[r2SCAN meta-GGA] Sr4B2O8 (P-1): E_hull = 53 meV/atom, E_coh = 5.85 eV/atom, density ρ = 4.00 g/cm^3
[r²SCAN+rVV10] Na2TlAsBr6 (R3): E_hull = 57 meV/atom, E_coh = 2.71 eV/atom, density ρ = 4.32 g/cm^3, formation energy per atom including spin-orbit coupling = -1.029 eV/atom
[r2SCAN meta-GGA] Zn2K4Cs2O5 (C2/m): E_hull = 0.0 meV/atom, E_coh = 3.11 eV/atom, density ρ = 3.85 g/cm^3
[r²SCAN+rVV10] Cs2Li2GeCl6 (C2/m): E_hull = 84 meV/atom, E_coh = 3.36 eV/atom, density ρ = 2.98 g/cm^3
[r²SCAN+rVV10] PuHCl6 (C2/c): E_hull = 112 meV/atom, E_coh = 3.16 eV/atom, density ρ = 3.39 g/cm^3, formation energy per atom including spin-orbit coupling = -1.452 eV/atom
[r²SCAN+rVV10] C4H14F5InN2 (Ibam): E_hull = 51 meV/atom, E_coh = 4.00 eV/atom, density ρ = 2.31 g/cm^3
[r²SCAN+U] PuBe2CsF8 (C2): E_hull = 55 meV/atom, density ρ = 4.77 g/cm^3
[r²SCAN+rVV10] EuBr2·6H2O (P321): E_hull = 0.0 meV/atom, E_coh = 3.67 eV/atom, density ρ = 3.00 g/cm^3
[r2SCAN meta-GGA] CsTlHg2F8 (P2/m): E_hull = 62 meV/atom, E_coh = 2.84 eV/atom, density ρ = 6.74 g/cm^3, formation energy per atom including spin-orbit coupling = -1.932 eV/atom
[r²SCAN+rVV10] C38H38O4 (P-1): E_hull = 144 meV/atom, E_coh = 5.05 eV/atom, density ρ = 1.31 g/cm^3
[r2SCAN meta-GGA] Nb3O7Cl (Pnma): E_hull = 0.0 meV/atom, E_coh = 6.44 eV/atom, density ρ = 4.31 g/cm^3
[r2SCAN meta-GGA] GaBiO3 (Pnma): E_hull = 74 meV/atom, E_coh = 4.36 eV/atom, density ρ = 9.30 g/cm^3, formation energy per atom including spin-orbit coupling = -1.526 eV/atom
[r2SCAN meta-GGA] NiAs-type magnesium selenide: E_hull = 24 meV/atom, E_coh = 3.57 eV/atom, density ρ = 4.17 g/cm^3 [measured: MgSe (phase not stated): cohesive energy = 662 kJ/mol (heats of formation); MgSe (rock salt, Fm-3m): density = 4.21 g/cm³]
[r2SCAN meta-GGA] Fr2NaYbF6 (Fm-3m): E_hull = 0.0 meV/atom, density ρ = 6.67 g/cm^3, formation energy per atom including spin-orbit coupling = -3.449 eV/atom
[r2SCAN meta-GGA] KMnRuO6 (P312): E_hull = 97 meV/atom, E_coh = 4.44 eV/atom, density ρ = 3.74 g/cm^3
[r²SCAN+U+rVV10] CoSeO3·H2O (P21/c): E_hull = 8 meV/atom, density ρ = 3.93 g/cm^3
[r²SCAN+rVV10] LiNpBr4 (Imma): E_hull = 69 meV/atom, E_coh = 3.89 eV/atom, density ρ = 4.99 g/cm^3, formation energy per atom including spin-orbit coupling = -1.768 eV/atom
[r²SCAN+rVV10] SnAu2CaSe4 (I222): E_hull = 93 meV/atom, E_coh = 3.69 eV/atom, density ρ = 6.65 g/cm^3, formation energy per atom including spin-orbit coupling = -0.666 eV/atom
[r²SCAN+rVV10] AlTeI (C2/m): E_hull = 0.0 meV/atom, E_coh = 3.21 eV/atom, density ρ = 4.33 g/cm^3, formation energy per atom including spin-orbit coupling = -0.629 eV/atom
[r2SCAN meta-GGA] EuVO4 (I41/a): E_hull = 12 meV/atom, E_coh = 6.01 eV/atom, density ρ = 5.99 g/cm^3
[r2SCAN meta-GGA] Sr4Ta2O9 (P63/m): E_hull = 7 meV/atom, E_coh = 6.51 eV/atom, density ρ = 6.04 g/cm^3, formation energy per atom including spin-orbit coupling = -3.267 eV/atom
[r²SCAN+rVV10] TaEuCsS4 (P2_1/m): E_hull = 21 meV/atom, E_coh = 5.09 eV/atom, density ρ = 4.69 g/cm^3, formation energy per atom including spin-orbit coupling = -1.688 eV/atom
[r²SCAN+rVV10] Ag2CdSiTe4 (I-42m): E_hull = 13 meV/atom, E_coh = 2.99 eV/atom, density ρ = 5.81 g/cm^3, formation energy per atom including spin-orbit coupling = -0.171 eV/atom
[r²SCAN+rVV10] GeSiS3 (P2_1/c): E_hull = 26 meV/atom, E_coh = 4.17 eV/atom, density ρ = 2.82 g/cm^3